Simulation summary

Q: What does DFT (r2SCAN) give for Ni15Al4Sb (P4/mmm, No. 123)?
A: The Ni 3d contribution to N(EF) in states per eV per Ni atom is 0.58, the Al 3p contribution to N(EF) in states per eV per Al atom is 0.15, the Sb 5s contribution to N(EF) in states per eV per Sb atom is 0.021 and the Sb 5p contribution to N(EF) in states per eV per Sb atom is 0.15.

Q: What does DFT (r2SCAN) give for BaYGe4N7 (P63mc, No. 186) (T = 600 K)?
A: The frequency at which the normalised accumulated lattice thermal conductivity for 100 nm crystallites reaches 50% is 74 1/cm and the frequency at which the normalised accumulated lattice thermal conductivity for 100 nm crystallites reaches 90% is 307 1/cm.

Q: What does DFT (r2SCAN) give for SrRh6Si3As (P-6m2, No. 187)?
A: The Im ε_inter at ħω = 3 eV is 14 and the Im ε_inter at ħω = 5 eV is 8.3.

Task: estimate the r2SCAN+rVV10 result for KCdSbCl6 (P312, No. 149).
Answer: effective hole mass parallel to the ab plane 9.3 m₀ and c-axis hole effective mass 3.6 m₀

Task: estimate the DFT (r2SCAN) result for Hf2Ti3As2 (C2/m, No. 12).
Answer: ρλ product along the least favorable axis 40.2 ×10⁻¹⁶ Ω m²

Task: estimate the DFT (r2SCAN) result for WNiB2 (Pnma, No. 62).
Answer: elastic tensor component C11 516 GPa, elastic tensor component C12 252 GPa, elastic tensor component C13 185 GPa, elastic tensor component C22 519 GPa, elastic tensor component C23 227 GPa and elastic tensor component C33 574 GPa

Q: What does r2SCAN+DMFT at 600 K with a fixed double counting give for Fe3Rh5Si2 (R-3m, No. 166) (double counting: fixed, bands: r2scan, kelvin: 600)?
A: The spectral weight on magnetic ions normalised to the total at the poorer edge of the DMFT energy gap, assigned 0 if there is no gap or a broad band sets it is 0.00 % and the mean persistent Fe moment (DMFT) is 2.80 μB.

Q: What does DFT (r2SCAN) give for Ti3SnC2 MAX phase (P63/mmc)?
A: The Ti 3d contribution to N(EF) in states per eV per Ti atom is 0.56, the Sn 5s contribution to N(EF) in states per eV per Sn atom is 0.015, the Sn 5p contribution to N(EF) in states per eV per Sn atom is 0.14 and the C 2p contribution to N(EF) in states per eV per C atom is 0.043.